DFT results

At the r2SCAN+rVV10 level, BiInS (C2/m) (at 600 K) shows an ω at 50% κph accumulation of 27 cm^-1 and an ω at 90% κph accumulation of 84 cm^-1.
According to r2SCAN meta-GGA, Fe4Ga (I4/m) has a bare conduction-electron plasma energy Ep of 6.27 eV, a lowest bulk plasmon energy of 18.50 eV, a Q_LSP (−ε′/ε″) at 633 nm of 0.17, a solar absorptance at zero transmittance of 36 %, a luminous transmittance of a 10 nm thick film of 26 % and a bandwidth of hyperbolic dispersion of 0.00 eV.
At the r2SCAN meta-GGA level, Ca2Pd5Zn2Sb (P4/mbm) shows an absolute value of the nuclear quadrupole coupling constant of zinc of 19.2 MHz, a highest NQR transition frequency for Zn of 5.69 MHz, a zz component of the Sb electric-field-gradient tensor in its principal axis system of 9.25 ×10²¹ V/m², an EFG asymmetry parameter η at the Sb site of 0.00, an absolute value of the nuclear quadrupole coupling constant of antimony of 121 MHz and a highest NQR transition frequency for Sb of 36.4 MHz.
According to HSE06 hybrid DFT, Ca2MnAlO6 (P21/c) has a computed bandgap Eg for a single spin orientation of 3.90 eV.
According to r2SCAN meta-GGA, Nb3Al2 (P4/mbm) has a formation energy from the elements of -0.3 eV/atom.
According to r2SCAN with HSE06 band edges, N replacing O (N_O) in orthorhombic perovskite PbZrO3 (Pbam) (site 4f at 0 0.5 0.27) has a ZPL energy for electron capture by the 0 charge state of 2.91 eV, a Franck-Condon shift dFC for capture of an electron by a center of charge 0 of 0.85 eV, a mean phonon energy ħω for electron capture at q = 0 of 45 meV, a S (Huang–Rhys, lower bound) for e⁻ capture at q = 0 of 19.1, a classical barrier for nonradiative electron capture in the 0 charge state of 1.24 eV and an emission maximum assuming radiative electron capture by a center of charge 0 of 2.06 eV.
At the r2SCAN+rVV10 level, Ag5SiTe6 (C2/m) shows a D(EF) of 0.44 per eV per atom.
According to r2SCAN+rVV10, CsCaYCl6 (P312) has a cell volume per atom of 35 Å^3/atom.